Calculated properties

* Al6SbAsTe4 (C2/m): PET-MAD-S 1.6 (machine-learned potential) bulk modulus K 65 GPa